r2SCAN+rVV10 predicts that Ni2ScP2 (space group P-3m1) has a density of states within about 0.2 eV of the Fermi level of 0.768 states/eV per atom.

GGA-PBEsol predicts that Ru3AgCo3 (space group R3m) (on the lattice of Ru3CuCo3) has a density of states within about 0.2 eV of the Fermi level of 1.176 states/eV per atom, a spin polarisation near the Fermi level of -13.79 % and a largest spin moment on one atom of 1.380 μB.